Computed values

IrPd in P-6m2, No. 187
functional: HSE12
density of states within about 0.2 eV of the Fermi level: 1.163 states/eV per atom
mean Fermi velocity: 3.998 10⁵ m/s
shear modulus (Hill average): 49.22 GPa
Young's modulus (Hill average): 139.6 GPa
elastic constant C11: 433.7 GPa
elastic constant C12: 261.9 GPa

CuPdAs in P4/nmm, No. 129
functional: r2SCAN+SOC
density of states within about 0.2 eV of the Fermi level: 0.464 states/eV per atom

Zr6AlAs2 in P-62m, No. 189
functional: r2SCAN
theoretical band gap: 0.00 eV

CsLiUF8 in I-4, No. 82
functional: r2SCAN shifted to the HSE06 gap
onset of direct absorption at 1 per μm: 4.57 eV
theoretical onset above band gap: 0.06 eV
onset of direct absorption at 10 per μm: 4.76 eV
direct absorption at 589 nm: 0.00 per μm
efficiency of an ideal solar cell 0.5 μm thick by direct absorption: 0.0 %

SrCaAl2Si2N6 in P1
functional: r2SCAN
electron density of states mass: 2.4 m_e
effective density of conduction states at 300 K: 9.4e+19 per cm³
distance to the next conduction band: 0.29 eV
hole mass: 1.3 m_e
hole density of states mass: 2.1 m_e
effective density of valence states at 300 K: 7.4e+19 per cm³

Ru3Si2 in P-3m1, No. 164
functional: PBEsol
density of states within about 0.2 eV of the Fermi level: 1.033 states/eV per atom
shear modulus (Hill average): 70.77 GPa
Young's modulus (Hill average): 192.9 GPa
elastic constant C11: 348.3 GPa
elastic constant C12: 209.4 GPa
elastic constant C13: 166.4 GPa

Sc2Co2Sn in Cmmm
functional: r2SCAN
remark: metallic, and in good metals electrons carry most of the heat
bulk over shear modulus: 2.04
longitudinal sound speed: 5.09 km/s
transverse sound speed: 2.78 km/s
mean sound speed: 3.10 km/s
Debye temperature: 355 K
minimum lattice thermal conductivity: 0.88 W/(m K)

Yb2Cu2Al in Immm
functional: r2SCAN
nearest neighbours (Cu–Cu): 2.53 Å
nearest neighbours (Cu–Al): 2.56 Å
nearest neighbours (Yb–Cu): 2.95 Å

SrYCuSeS2 in Cmcm, No. 63
functional: r2SCAN
electron Frohlich coupling: 1.92
electron polaron binding: 56 meV
electron polaron mass: 1.1 m_e
hole Frohlich coupling: 2.05
hole polaron binding: 60 meV
hole polaron mass: 1.3 m_e

alpha-germanium, C on a lattice site paired with B on a lattice site
functional: HSE06
binding energy (positive if they attract) (Fermi level at the valence band's top): -0.46 eV
binding energy (positive if they attract) (Fermi level at mid-gap): -0.46 eV
binding energy (positive if they attract) (Fermi level at the conduction band's bottom): -0.46 eV
binding energy (positive if they attract) (between neutral defects): -0.46 eV

hexagonal lanthanum sesquioxide in P-3m1, No. 164, O vacancy defect paired with a La vacancy defect
functional: HSE06
remark: the host may rearrange around v_La–v_O(0); the host may rearrange around v_La(0)
binding energy (positive if they attract) (between neutral defects): 5.83 eV

Si2O3Cl2 in R-3, No. 148
functional: r2SCAN+rVV10
mean Bader basin volume (Si): 3.0 Å³
mean Bader basin volume (O): 17.8 Å³
mean Bader basin volume (Cl): 36.0 Å³

SrPb3F8 in I4/mmm, No. 139
functional: r2SCAN
electron density of states mass: 4.1 m_e
effective density of conduction states at 300 K: 2.1e+20 per cm³
distance to the next conduction band: 0.38 eV
hole mass: 5.2 m_e
hole density of states mass: 10 m_e
effective density of valence states at 300 K: 8.3e+20 per cm³

Rb4MgBr6 in R-3c, No. 167
functional: r2SCAN+rVV10
electrons per atom (filled shells, Rb 4p): 6.0
band centre from the valence band top (filled shells, Rb 4p): -8.95 eV
electrons per atom (filled shells, Br 4p): 5.8
band centre from the valence band top (filled shells, Br 4p): -0.84 eV

Si2Te5 in C2/m, No. 12
functional: PET-MAD-S 1.6 (machine-learned potential)
lowest optical phonon at the zone centre (negative if imaginary): 44.65 cm⁻¹

thortveitite-type scandium digermanate
functional: r2SCAN
highest mode slope: 5.4 cm-1/GPa
highest mode Gruneisen parameter: 0.80
least Gruneisen parameter of modes from 50 cm-1: -1.7
bulk modulus: 152 GPa